Simulation summary

With linear response in r2SCAN, we obtain for P1 S2 in P-3m1, No. 164 (spin-orbit: if heavy) an electron-phonon coupling strength from r²SCAN with any correction for spin-orbit interaction of 0.93.